{"formula": "monoclinic Lu1 Mo2 V1", "sg": "P2/m, No. 10", "xc": "PBE", "unit cell volume [Å³]": 69.81, "number of formula units Z": 1}